Computed values

[SevenNet-0 (machine-learned potential)] orthorhombic LiInSSe [I2₁2₁2₁, orthorhombic]: cell volume (Z = 4) = 403.7 Å³
[PBEsol] trigonal NaAcFeH₆ [P3m1, trigonal]: cell volume = 91.12 Å³, number of formula units Z = 1
[BEEF-vdW] triclinic HfSnPtSe₃S₃ [P1, triclinic]: cell volume = 234.8 Å³, number of atoms in the cell = 9
[r2SCAN] rhombohedral Hf₂TiCS₂ [R3m, rhombohedral]: cell volume (hexagonal axes) = 267.8 Å³, number of atoms in the cell = 18, volume per atom = 14.88 Å³
[HSE06] Al3O3N [P63/m]: cell volume (14 atoms) = 163.1 Å³
[vdW-DF-C09] trigonal SnZnO₂ [P3m1, trigonal]: cell volume (12 atoms) = 179.7 Å³, volume per atom = 14.97 Å³
[r2SCAN] defect chalcopyrite CdAl₂Te₄: cell volume = 463.0 Å³, number of formula units Z = 2
[r2SCAN+rVV10] CuGaSiSe4 [I-4]: cell volume (Z = 2) = 319.1 Å³
[r2SCAN+rVV10] orthorhombic CsBeVSe₃ [Cmcm, orthorhombic]: cell volume = 588.7 Å³, number of formula units Z = 4
[PBEsol] tetragonal TiMoCo₆ [I4/mmm, tetragonal]: cell volume (Z = 2) = 175.7 Å³, volume per atom = 10.98 Å³
[PET-OMAD-S (machine-learned potential)] orthorhombic Al₃In₃P₂Bi₃Sb [Pmm2, orthorhombic]: cell volume = 356.4 Å³, number of atoms in the cell = 12
[r2SCAN] monoclinic K₆Ag₆BrF₂₃ [Cm, monoclinic]: cell volume = 1232 Å³, number of formula units Z = 2, volume per atom = 17.11 Å³
[r2SCAN] Cd2SnPbPSb3 [P1]: cell volume = 265.2 Å³, number of formula units Z = 1
[HSE06] Ba2Zn2SiIn [P-6m2]: cell volume (6 atoms) = 181.6 Å³
[PBE+D3] tetragonal Ag₂Se [I4/mmm, tetragonal]: cell volume (Z = 2) = 129.6 Å³
[PBEsol] pyrite-type RuO₂: cell volume = 111.7 Å³, number of atoms in the cell = 12
[r2SCAN] tetragonal La₂Ni₃CuSi₄ [P4̄m2, tetragonal]: cell volume (10 atoms) = 162.9 Å³, volume per atom = 16.29 Å³
[r2SCAN+U] rhombohedral NaVF₃ [R3̄, rhombohedral]: cell volume (hexagonal axes, Z = 6) = 387.3 Å³
[r2SCAN+rVV10] GeSiSe4 [Pc]: cell volume (12 atoms) = 312.5 Å³
[MS0] monoclinic TaW₂Mo [C2/m, monoclinic]: cell volume (Z = 2) = 127.9 Å³
[PET-OMat-S (machine-learned potential)] RuPdGe2 [Pmn21]: cell volume = 125.5 Å³, number of atoms in the cell = 8, volume per atom = 15.69 Å³
[PBE+U] CsVTeO6 [Imma]: cell volume = 527.8 Å³, number of atoms in the cell = 36
[optB86b-vdW] tetragonal BiCuOSe [P4/nmm, tetragonal]: cell volume = 138.8 Å³, number of formula units Z = 2
[r2SCAN] orthorhombic GdRuBeB₃ [Cmmm, orthorhombic]: cell volume = 262.3 Å³, number of atoms in the cell = 24, volume per atom = 10.93 Å³